First-principles data

According to r²SCAN+rVV10, the Yb-Rh-Sn compound YbRhSn (space group P$\bar{6}$2m, No. 189) has a density of 10.67 g/cm³, an energy above competing phases of 13 meV/atom, a cohesive energy of 4.68 eV/atom and a states at Fermi level of 0.96 per eV per atom.
According to r²SCAN+U, AlCrO$_6$Sb (space group P4$_2$nm, No. 102) has a distance to the next valence band of its spin of 0.07 eV.
At the r²SCAN with HSE06 band edges level, the $\mathrm{Eu_{Ca}}$ defect in titanite-type CaGe$_2$O$_5$ (space group C2/c, No. 15) (under the most favorable growth conditions for the defect) shows a formation energy with Fermi level at valence band top (charge +1) of -2.92 eV, a formation energy with Fermi level at valence band top (charge 0) of 0.18 eV and a formation energy with Fermi level at valence band top (charge -1) of 5.23 eV.
At the r²SCAN+U level, Sn$_2$VF$_6$ (tin vanadium fluoride) (space group P$\bar{3}$m1, No. 164) shows a mean spins with what they induce (V) of 3 μB.
According to r²SCAN + SOC, YCuS2 (space group P212121) (remark: The undoped crystal's own electrons and holes change the coefficient by 10 μV/K or more up to 10¹⁸ per cm³ at 900 K, and the second set's often at heavier doping and lower temperature too. Those values hang on the gap, and on giving electrons and holes the same relaxation time. r2SCAN usually makes a gap too narrow. HSE06 gives these bands a gap of 2.10 eV) has a undoped carriers of each sign (900 K) of 4.5e+16 per cm³.
At the r²SCAN+rVV10 level, Cl$_9$Nb$_2$S$_4$Tl$_5$ (space group Immm, No. 71) shows a hole mass (along a) of 0.83 m_e, a hole mass (along c) of 17 m_e and a hole mass (along b) of 43 m_e.
At the r²SCAN level, NiSi$_2$ on a CdSe (0001) substrate shows an interface energy of 0.97 J/m².
At the r²SCAN level, the Ba-Ga-Sn compound BaGaSn$_2$ (space group P2$_1$/m, No. 11) shows a bulk modulus of 41 GPa.
According to r²SCAN, Gd$_2$GeO$_5$ (space group P2$_1$/c, No. 14) has a bulk modulus of 114 GPa.
At the r²SCAN level, rock-salt zirconium monoarsenide shows a permittivity at 633 nm (ε1) of 2.8 and a permittivity at 633 nm (ε2) of 8.6.
At the r²SCAN+rVV10 level, C$_{18}$H$_{16}$Br$_2$N$_4$ (space group P2$_1$/c, No. 14) shows a mean Bader basin volume (C) of 10.1 Å³, a mean Bader basin volume (H) of 6.3 Å³, a mean Bader basin volume (N) of 15.1 Å³ and a mean Bader basin volume (Br) of 34.5 Å³.
At the r²SCAN level, FO$_2$Sb (space group Cc, No. 9) (for T = 600 K) shows a median free path (heat carriers) of 17 nm, a median speed (heat carriers) of 3.9 km/s and a median lifetime (heat carriers) of 4.0 ps.
According to LDA, Cs$_2$AgBiCl$_6$ (caesium silver bismuth chloride) (space group P4/mmm, No. 123) (P4/mmm-type order, 33% pairs of dissimilar atoms) (remark: doubtful: it includes the strain energy of another functional's geometry) has an energy relative to the Fm-3m order of 63.12 meV/atom.
At the r²SCAN level, a-Mo–Ni–P (68 at.% Mo, 18 at.% Ni and 14 at.% P) (remark: a learned potential made the glass; not converged) shows a thermopower at 300 K of 1.1 μV/K.
According to r²SCAN, the Y-Fe-Ga compound YFe$_4$Ga (space group F$\bar{4}$3m, No. 216) has a colour CIELAB (L*) of 79, a colour CIELAB (a*) of -4, a colour CIELAB (b*) of 4 and a colour CIELAB (C*) of 6.
According to r²SCAN, F$_6$RbSe (space group R$\bar{3}$m, No. 166) has a formation energy of -2.08 eV per atom.